First-principles data

r²SCAN+rVV10 run on LiAlSiTeSe3 [P1] finished: magnetic moment = 0.00 μB per formula unit